First-principles data

With DFT-r2SCAN, we obtain for Mg4ZnCdS6 in C2/m (at 15 GPa) a first-shell Zn bond distance (max.) of 2.475 Å and a change in cell volume of -12.80 %.